Task: estimate the DFT-r2SCAN result for TiPd4Sn [C2/m].
Answer: average Bader charge of Ti 1.55 e, average Bader charge of Pd -0.52 e and average Bader charge of Sn 0.53 e

Task: estimate the DFT-HSE06 result for Ga substituting for Si in Zr2TaSiC4 [P3m1] (1 in 4).
Answer: density of states N(E) averaged over approximately E_F ± 0.4 eV 0.267 states/eV per atom

Q: What does DFT-r2SCAN give for La2Ag2O5 [C2/m] (remark: without LO-TO splitting)?
A: The highest phonon wavenumber at q = 0 (without LO–TO splitting) is 556 1/cm.

Task: estimate the r2SCAN+rVV10 result for PdTeCl2 [P-1].
Answer: total magnetic moment per atom 0.0 Bohr magnetons per atom

Task: estimate the DFT-HSE06 result for the I-42d AgGaSe2(110)/I-42d AgInS2(110) interface, lattice match 2 (remark: not checked against measurements).
Answer: valence band offset (AgGaSe2 relative to AgInS2) 0.33 eV and conduction band offset (AgGaSe2 relative to AgInS2) 0.27 eV

Q: What does DFT-HSE06 give for CdGa2GeN4 [I-42m]?
A: The calculated bandgap energy is 2.5 eV.

Task: estimate the DFT-r2SCAN result for Pt8Al21 [I4_1/a].
Answer: occupation n_5d per Pt atom 9.0, occupied Pt 5d band center relative to the Fermi level -4.98 eV, occupation n_3p per Al atom 2.2 and occupied Al 3p band center relative to the Fermi level -4.65 eV

Q: What does r2SCAN+U give for Li6VCl8 Suzuki phase?
A: The centroid of the Li-projected phonon DOS is 233 1/cm, the centroid of the V-projected phonon DOS is 211 1/cm and the centroid of the Cl-projected phonon DOS is 161 1/cm.

Task: estimate the DFT-r2SCAN result for ordered Sc3In0.75Ga0.25 [P4/mmm].
Answer: occupation n_3d per Sc atom 1.8, occupied Sc 3d band center relative to the Fermi level -1.07 eV, occupation n_5s per In atom 1.2, occupied In 5s band center relative to the Fermi level -5.91 eV, occupation n_5p per In atom 2.9 and occupied In 5p band center relative to the Fermi level -1.93 eV

Task: estimate the DFT-r2SCAN result for Ni7Cu4Zn [P-1].
Answer: d ln M/d ln V 3.13 and bulk modulus under hydrostatic loading 188 GPa

Q: What does DFT-r2SCAN give for HfTi2PtN [P4/mmm]?
A: The plasma frequency is 3.41 eV, the v_F,rms is 3.67 ×10⁵ m/s, the ρλ is 17.8 ×10⁻¹⁶ Ω m², the minimum plasma frequency is 3.27 eV, the ω_p,max is 3.48 eV and the resistivity × MFP along the best axis is 16.8 ×10⁻¹⁶ Ω m².

Q: What does evGW0@r2SCAN give for Pb4O2SBr2 [C2/m]?
A: The calculated bandgap energy is 2.7 eV.

Q: What does DFT-HSE06 give for LaOsO5 [C2/c]?
A: The calculated bandgap energy is 1.8 eV.

Task: estimate the r2SCAN+rVV10 result for KLi2(OH)3 [P2_1/m].
Answer: V_zz(K) 0.70 ×10²¹ V/m², η of the EFG at K 0.56, absolute value of the nuclear quadrupole coupling constant of potassium 1.02 MHz, maximum potassium nuclear quadrupole resonance (NQR) frequency 0.534 MHz, V_zz(Li) 0.103 ×10²¹ V/m² and η of the EFG at Li 0.94

Task: estimate the DFT-r2SCAN result for NaTl3Nb4O9(PO4)2 [Ama2].
Answer: effective hole mass parallel to a 6.2 m0, m_h* along b 10 m0 and hole mass parallel to the c-axis 16 m0

Q: What does G₀W₀@r2SCAN give for GaTa4Te4Se4 [F-43m]?
A: The band narrowing at E_F from r2SCAN to G0W0 is -7 %, the G0W0 occupied bandwidth (r2SCAN starting point) is 0.19 eV and the Fermi-level renormalisation factor Z from single-shot GW on r²SCAN is 0.647.